Calculated properties

- Li2AgGe (Fm-3m): PET-OMAD-S (machine-learned potential) cell volume V (Z = 4) 231.4 Å³
- MgFe4O5 (P-1): r²SCAN+U cell volume V 101.3 Å³, number of formula units Z 1